Simulation summary

formula  space group  case  method  result
CsHgPdF₅  Imma  -  r2SCAN shifted to the HSE06 gap  refractive index extrapolated to infinite wavelength 1.68; electronic part of the relative permittivity (εel) 2.81; refractive index n (λ = 589 nm) 1.71; optical anisotropy Δn in the long-wavelength limit 0.056; birefringence value (Δn) at λ = 589 nm 0.064; photon energy hν at the 1 per micron onset of direct absorption 3.75 eV
AlGeO₃  P6₃/mcm  start: r²SCAN, carriers: holes  G0W0 from r2SCAN, with spin-orbit coupling where it matters, averaged at 300 K, over all directions  direction-averaged hole mass from G0W0 0.70 mₑ
BiOTeSe2  P4/nmm  -  r2SCAN  theoretical density 7.36 g/cm3
ScO  Pmmn  -  Meep, on r2SCAN  dense-line contrast of the mask 100 %; reticle-induced offset in best focus between two pitches 15.1 nm
WPd₃  I4/mmm  +2% [110] uniaxial strain, lateral dimensions fixed  SCAN  electronic density of states near the Fermi level (within about 0.2 eV) 0.611 states/eV per atom; average electron speed at the Fermi level 4.249 10⁵ m/s
LaPt2Si2  P4/nmm  -  r2SCAN  Im ε_inter at ħω = 0.5 eV 50; Im ε_inter at ħω = 0.75 eV 35; Im ε_inter at ħω = 1 eV 33; Im ε_inter at ħω = 1.25 eV 20; Im ε_inter at ħω = 1.5 eV 14; Im ε_inter at ħω = 2 eV 12
SrMg₂Sb₂  P-3m1  Li atom occupying a Mg lattice site (Li_Mg), growth conditions most conducive to defect formation  r2SCAN+rVV10 with HSE06 band edges  defect formation enthalpy with the Fermi energy at midgap -0.05 eV
SrTiO₂  Cmcm  -  r2SCAN+U  E_form -2.8 eV/atom